Simulation summary

Calculations on a (001) slab of Au₃SnSb₂ (space group I4/mmm, no. 139) (terminated by Au over Sb) with r²SCAN yield a vacuum work function of 4.53 eV. Calculations on the (4-3-11) surface of ZrNb6 (space group R-3) with r²SCAN yield a vacuum work function of 3.84 eV. Calculations on a (101̄1)-oriented slab of CoNi₂Al₂ (about 9 Å thick (on the ordered crystal's own axes), with In for the outermost Al) with r²SCAN (remark: doubtful) yield a vacuum work function of 4.26 eV. With r²SCAN, we obtain for a (513̄) slab of La₂BC (space group C2/m, no. 12) a vacuum work function of 2.40 eV. Calculations on the (001) surface of NiGe4As2 (space group Pnma) (no spin) with r²SCAN yield a vacuum work function of 4.75 eV. Calculations on a (213̄0) slab of TbPt₃Zn₂ (space group P6₃/mmc, no. 194) with r²SCAN yield a vacuum work function of 4.24 eV. Calculations on a (100) slab of CaLaCuAl₇ (space group P4mm, no. 99) (terminated by LaCuAl₃ over CaAl₄) with r²SCAN yield a vacuum work function of 3.92 eV. Calculations on the (111) surface of Ba2ZrTaO6 (space group Fm-3m) (ending in half a plane of Zr over BaO3) with r²SCAN yield a vacuum work function of 3.20 eV. Calculations on the (331) surface of Ta2VRh (space group Fm-3m) with r²SCAN yield a vacuum work function of 4.17 eV. With r²SCAN, we obtain for the (110) surface of Ti4MoC4 (space group I4/m) (ending in Mo over TiC) a vacuum work function of 3.15 eV. Calculations on a (110) slab of MgY₅Sc₄ (space group P4/mmm, no. 123) (9.7 Å film) with HSE06 yield a vacuum work function of 2.80 eV. With r²SCAN, we obtain for a (100) slab of Y₄IrTe (space group Pnma, no. 62) a vacuum work function of 2.81 eV. Calculations on a (101̄0) slab of Al₅Si (space group P6̄2m, no. 189) (4.2 Å film) with PBEsol yield a vacuum work function of 4.13 eV. Calculations on the (10-11) surface of Y10Ge3Sb3 (space group P-62m) (ending in 2 Y over Ge) with r²SCAN yield a vacuum work function of 2.90 eV. Calculations on a (0001) slab of NiAs-type VP (terminated by half a plane of P over V) with r²SCAN yield a vacuum work function of 5.20 eV. Calculations on a (0001) slab of Th₃Be₂GaSi₄ (space group P3̄m1, no. 164) with r²SCAN yield a vacuum work function of 4.60 eV.